Calculated properties

Calculations on La2Zn3Ga4Al (space group P-4m2) with DFT-r2SCAN yield a product of resistivity and electron mean free path along the least favourable axis of 46.4 ×10⁻¹⁶ Ω m².